First-principles data

crystal & space group & system & functional & remark & result \\
\hline
matlockite-type SrClF & P4/nmm & interstitial Sr & r²SCAN with HSE06 band edges & further charges may be stable & zero-phonon line for hole capture in charge state +1 5.75 eV; lattice relaxation energy for hole capture by the +1 charge state 0.96 eV; average vibrational quantum for hole capture by a center of charge +1 29 meV; Huang–Rhys factor (lower bound) for hole capture in the +1 charge state 33.3; ΔEb (classical, nonradiative hole capture, q = +1) 5.93 eV; vertical emission energy for radiative hole capture by the +1 state 4.78 eV \\
kesterite Cu2BeSnSe4 & - & vanadium incorporated on the Sn sublattice & r²SCAN with HSE06 band edges & - & zero-phonon line for hole capture in charge state -1 0.69 eV; lattice relaxation energy for hole capture by the -1 charge state 0.06 eV; vertical emission energy for radiative hole capture by the -1 state 0.63 eV; emission FWHM at 300 K for hole capture in charge state -1 0.13 eV \\
4H-SiC & - & Li(C) defect, site 2a at 0 0 0.19 & DD-RSH-CAM & further charges may be stable & zero-phonon line energy E_ZPL for capture of an electron by the defect with charge +2 1.73 eV; structural relaxation energy after a defect of charge +2 captures an electron 0.55 eV; mean phonon energy of the q → q − 1 electron-capture transition with q = +2 53 meV; Huang–Rhys factor (lower bound) for electron capture in the +2 charge state 10.5; classical barrier for nonradiative electron capture in the +2 charge state 0.63 eV; photoluminescence peak energy for radiative recombination of a conduction-band electron with the defect in charge state +2 1.18 eV \\
SrAu2O4 & No. 88 & Cl(O) defect & r²SCAN with HSE06 band edges & - & zero-phonon line for hole capture in charge state 0 2.36 eV; lattice relaxation energy for hole capture by the 0 charge state 0.30 eV; average vibrational quantum for hole capture by a center of charge 0 55 meV; Huang–Rhys factor (lower bound) for hole capture in the 0 charge state 5.5; vertical emission energy for radiative hole capture by the 0 state 2.06 eV \\
aragonite CaCO3 & No. 62 & V(Ca) defect & r²SCAN with HSE06 band edges & further charges may be stable & zero-phonon line energy E_ZPL for capture of an electron by the defect with charge -1 4.01 eV; structural relaxation energy after a defect of charge -1 captures an electron 1.45 eV; mean phonon energy of the q → q − 1 electron-capture transition with q = -1 87 meV; Huang–Rhys factor (lower bound) for electron capture in the -1 charge state 16.6; classical barrier for nonradiative electron capture in the -1 charge state 1.12 eV; photoluminescence peak energy for radiative recombination of a conduction-band electron with the defect in charge state -1 2.55 eV \\
BeCN2 & No. 122 & Fe(Be) defect & r²SCAN with HSE06 band edges & - & zero-phonon line for hole capture in charge state -1 4.01 eV; lattice relaxation energy for hole capture by the -1 charge state 1.32 eV; average vibrational quantum for hole capture by a center of charge -1 81 meV; Huang–Rhys factor (lower bound) for hole capture in the -1 charge state 16.3; ΔEb (classical, nonradiative hole capture, q = -1) 1.36 eV; vertical emission energy for radiative hole capture by the -1 state 2.69 eV \\
Sr4Cu2O7 & No. 14 & H(i) defect & r²SCAN with HSE06 band edges & - & zero-phonon line for hole capture in charge state 0 1.51 eV; lattice relaxation energy for hole capture by the 0 charge state 0.33 eV; average vibrational quantum for hole capture by a center of charge 0 54 meV; Huang–Rhys factor (lower bound) for hole capture in the 0 charge state 6.2; ΔEb (classical, nonradiative hole capture, q = 0) 1.04 eV; vertical emission energy for radiative hole capture by the 0 state 1.18 eV \\
ZnInGaO4 & No. 160 & O(i) defect & r²SCAN with HSE06 band edges & - & zero-phonon line energy E_ZPL for capture of an electron by the defect with charge +1 1.78 eV; structural relaxation energy after a defect of charge +1 captures an electron 0.88 eV; mean phonon energy of the q → q − 1 electron-capture transition with q = +1 86 meV; Huang–Rhys factor (lower bound) for electron capture in the +1 charge state 10.3; classical barrier for nonradiative electron capture in the +1 charge state 0.23 eV; photoluminescence peak energy for radiative recombination of a conduction-band electron with the defect in charge state +1 0.90 eV \\
diamond cubic Si & Fd-3m & Na on Si's site & r²SCAN with HSE06 band edges & - & zero-phonon line energy E_ZPL for capture of an electron by the defect with charge +1 0.67 eV; structural relaxation energy after a defect of charge +1 captures an electron 0.05 eV; photoluminescence peak energy for radiative recombination of a conduction-band electron with the defect in charge state +1 0.61 eV; free-to-bound emission linewidth at 300 K (electron capture in charge state +1) 0.12 eV \\
Hf2N2S & No. 164 & Hf(i) defect & r²SCAN with HSE06 band edges & further charges may be stable & zero-phonon line energy E_ZPL for capture of an electron by the defect with charge +3 1.16 eV; structural relaxation energy after a defect of charge +3 captures an electron 0.32 eV; mean phonon energy of the q → q − 1 electron-capture transition with q = +3 59 meV; Huang–Rhys factor (lower bound) for electron capture in the +3 charge state 5.4; classical barrier for nonradiative electron capture in the +3 charge state 0.55 eV; photoluminescence peak energy for radiative recombination of a conduction-band electron with the defect in charge state +3 0.84 eV \\
Al4SnSe7 & No. 7 & In(Sn) defect & r²SCAN+rVV10 with HSE06 band edges & - & zero-phonon line energy E_ZPL for capture of an electron by the defect with charge 0 2.06 eV; structural relaxation energy after a defect of charge 0 captures an electron 0.83 eV; mean phonon energy of the q → q − 1 electron-capture transition with q = 0 18 meV; Huang–Rhys factor (lower bound) for electron capture in the 0 charge state 47.1; classical barrier for nonradiative electron capture in the 0 charge state 0.46 eV; photoluminescence peak energy for radiative recombination of a conduction-band electron with the defect in charge state 0 1.23 eV \\
inverse spinel Zn2SnO4 & No. 74 & V(Sn) defect & r²SCAN with HSE06 band edges & further charges may be stable & zero-phonon line energy E_ZPL for capture of an electron by the defect with charge -1 1.54 eV; structural relaxation energy after a defect of charge -1 captures an electron 0.34 eV; photoluminescence peak energy for radiative recombination of a conduction-band electron with the defect in charge state -1 1.20 eV; free-to-bound emission linewidth at 300 K (electron capture in charge state -1) 0.31 eV \\
In3GaP4 & No. 215 & P(In) defect & r²SCAN with HSE06 band edges & - & zero-phonon line for hole capture in charge state +1 0.95 eV; lattice relaxation energy for hole capture by the +1 charge state 0.40 eV; average vibrational quantum for hole capture by a center of charge +1 30 meV; Huang–Rhys factor (lower bound) for hole capture in the +1 charge state 13.2; ΔEb (classical, nonradiative hole capture, q = +1) 0.19 eV; vertical emission energy for radiative hole capture by the +1 state 0.55 eV \\
KAsF6 & No. 166 & S(F) defect & r²SCAN with HSE06 band edges & further charges may be stable & zero-phonon line for hole capture in charge state -1 5.77 eV; lattice relaxation energy for hole capture by the -1 charge state 1.32 eV; average vibrational quantum for hole capture by a center of charge -1 53 meV; Huang–Rhys factor (lower bound) for hole capture in the -1 charge state 25.1; ΔEb (classical, nonradiative hole capture, q = -1) 3.76 eV; vertical emission energy for radiative hole capture by the -1 state 4.45 eV \\
Ca5Si2O8(CO3) & No. 14 & Li(Ca) defect, site 4e at 0.33 0.01 0.13 & r²SCAN with HSE06 band edges & further charges may be stable & zero-phonon line energy E_ZPL for capture of an electron by the defect with charge 0 5.24 eV; structural relaxation energy after a defect of charge 0 captures an electron 1.34 eV; mean phonon energy of the q → q − 1 electron-capture transition with q = 0 73 meV; Huang–Rhys factor (lower bound) for electron capture in the 0 charge state 18.4; classical barrier for nonradiative electron capture in the 0 charge state 2.84 eV; photoluminescence peak energy for radiative recombination of a conduction-band electron with the defect in charge state 0 3.90 eV \\
Sr3GeO5 & P4/ncc & As on Ge's site & r²SCAN with HSE06 band edges & - & zero-phonon line for hole capture in charge state -1 2.82 eV; lattice relaxation energy for hole capture by the -1 charge state 1.31 eV; average vibrational quantum for hole capture by a center of charge -1 49 meV; Huang–Rhys factor (lower bound) for hole capture in the -1 charge state 26.9; ΔEb (classical, nonradiative hole capture, q = -1) 0.43 eV; vertical emission energy for radiative hole capture by the -1 state 1.51 eV \\